Simulation summary

## CsNd₂Ag₃Te₅ (Cmcm, no. 63)
r2SCAN+rVV10 results
average Bader charge of Cs: 0.77 e
average Bader charge of Ag: 0.10 e
average Bader charge of Nd: 1.75 e
average Bader charge of Te: -0.91 e

## CaYPd₂Al₄ (Amm2, no. 38)
DFT-r2SCAN results
average Bader charge of Ca: 1.35 e
average Bader charge of Y: 1.65 e
average Bader charge of Pd: -3.12 e
average Bader charge of Al: 0.81 e

## In2GaSn (P4/mmm)
DFT-r2SCAN results
average Bader charge of In: 0.07 e
average Bader charge of Ga: -0.07 e
average Bader charge of Sn: -0.07 e

## NaCeSn (P6₃/mmc, no. 194)
DFT-r2SCAN results
average Bader charge of Na: 0.75 e
average Bader charge of Ce: 1.27 e
average Bader charge of Sn: -2.02 e

## LaFe₂In (Pmma, no. 51)
DFT-r2SCAN results
average Bader charge of La: 1.29 e
average Bader charge of Fe: -0.29 e
average Bader charge of In: -0.72 e

## La₅Au (Cm, no. 8)
DFT-r2SCAN results
average Bader charge of La: 0.35 e
average Bader charge of Au: -1.75 e

## YSbBr₆ (C2, no. 5)
r2SCAN+rVV10 results
average Bader charge of Y: 2.08 e
average Bader charge of Sb: 1.43 e
average Bader charge of Br: -0.58 e

## C₄H₅AgN₄O₃ (P2₁, no. 4)
r2SCAN+rVV10 results
average Bader charge of Ag: 0.64 e
average Bader charge of C: 0.69 e
average Bader charge of O: -0.58 e
average Bader charge of N: -0.76 e
average Bader charge of H: 0.28 e

## Cu₃Ag (P4/nmm, no. 129)
DFT-r2SCAN results
average Bader charge of Cu: 0.02 e
average Bader charge of Ag: -0.05 e

## LaCrIrO₆ (P3̄1c, no. 163)
r2SCAN+U results
average Bader charge of La: 2.30 e
average Bader charge of Cr: 1.95 e
average Bader charge of Ir: 2.21 e
average Bader charge of O: -1.08 e

## Li₄Tb₃BiS₈ (R3̄m, no. 166)
DFT-r2SCAN results
average Bader charge of Li: 0.91 e
average Bader charge of Tb: 1.95 e
average Bader charge of Bi: 1.39 e
average Bader charge of S: -1.36 e

## BaCaLa₂Te₄ (P2/m, no. 10)
r2SCAN+rVV10 results
average Bader charge of Ba: 1.27 e
average Bader charge of Ca: 1.46 e
average Bader charge of La: 1.57 e
average Bader charge of Te: -1.47 e